When zinc chromate (ZnCrO4) in Cmcm is calculated with r2SCAN shifted to the HSE06 gap, the refractive index at 589 nm (along a) is 2.38, the refractive index at 589 nm (along b) is 2.35 and the refractive index at 589 nm (along c) is 2.32.
We ran r2SCAN+U shifted to the HSE06 gap on CsPb2MoF8 in P-1 and found that its refractive index at 589 nm (at 24° from a) is 1.71, its refractive index at 589 nm (at 40° from c) is 1.75 and its refractive index at 589 nm (at 56° from c) is 1.78.
We ran r2SCAN+rVV10 shifted to the HSE06 gap on RbSrErBr6 in P-31c and found that its refractive index at 589 nm (across c) is 1.74 and its refractive index at 589 nm (along c) is 1.73.
We ran r2SCAN+rVV10 shifted to the HSE06 gap on C12H8CuN8NiO4 in C2/c and found that its refractive index at 589 nm (at 47° from a) is 1.53, its refractive index at 589 nm (at 31° from c) is 1.82 and its refractive index at 589 nm (along b) is 1.91.
When V9Te8 in P1 is calculated with r2SCAN shifted to the HSE06 gap, the refractive index at 589 nm (nearly perpendicular to the ac plane) is 3.95, the refractive index at 589 nm (nearly perpendicular to the bc plane) is 3.97 and the refractive index at 589 nm (at 7° from c) is 4.32.
We ran r2SCAN+rVV10 shifted to the HSE06 gap on C19H13BrOS in P-1 and found that its refractive index at 589 nm (at 47° from c) is 1.66, its refractive index at 589 nm (at 43° from c) is 2.05 and its refractive index at 589 nm (at 38° from b) is 2.49.
We ran r2SCAN shifted to the HSE06 gap on Na2MnIr2S6 in C2/m and found that its refractive index at 589 nm (nearly perpendicular to the ab plane) is 2.60, its refractive index at 589 nm (along b) is 3.84 and its refractive index at 589 nm (at 6° from a) is 3.84.
We ran r2SCAN shifted to the HSE06 gap on CuZnSi4O10 in P4/ncc and found that its refractive index at 589 nm (across c) is 1.66 and its refractive index at 589 nm (along c) is 1.60.